r²SCAN predicts that Ag4PtSc5 in P4/mmm, tetragonal has an abs. cross section per particle volume (small sphere in water, 400–700 nm) of 29 μm²/μm³ and an abs. cross section per particle volume (small sphere in water, 700–1350 nm) of 9.4 μm²/μm³.
r²SCAN predicts that Sc2Ag2CeS6 in C2/m, monoclinic has a me* (⊥ ab) of 23 m0.